Calculated properties

crystal  space group  case  method  remark  result
KLiS  #129  -  DFT (r2SCAN)  -  electronic band gap at the r2SCAN level without SOC 3.74 eV
C10H12Br8MnN6  #2  -  r2SCAN+rVV10  -  minimum Mn–Br interatomic distance 2.48 Å
Zn5TeSe4  #119  -  DFT (r2SCAN)  -  mean Zn Bader volume 15.1 Å³; mean Te Bader volume 37.6 Å³; mean Se Bader volume 31.3 Å³
Ca3MgIn  Cmcm  (001) surface, 10.9 Å film  mBEEF  doubtful: it includes the strain energy of another functional's geometry  γ_surf 0.6 J/m²
CaRuO4  #2  -  r2SCAN shifted to the HSE06 gap  -  calculated absorption onset relative to the band gap 0.06 eV; E_onset (direct absorption, α = 10/μm) 2.65 eV; linear absorption coefficient (direct transitions, 589 nm) 0.00 per μm; ideal PCE at 0.5 μm absorber thickness (direct transitions only) 15.1 %
(C6H10N2)Cl2  #2  -  r2SCAN+rVV10  -  average electron effective mass 3.00 mₑ
B3As2Sb  #115  -  DFT (r2SCAN)  -  minimum optical phonon frequency ω_min at the Γ point (imaginary modes negative) 95.85 cm⁻¹
BiMnIn2S6  #2  -  DFT (r2SCAN)  -  mean Mn spin moment together with the spin it induces in its surroundings 4 Bohr magnetons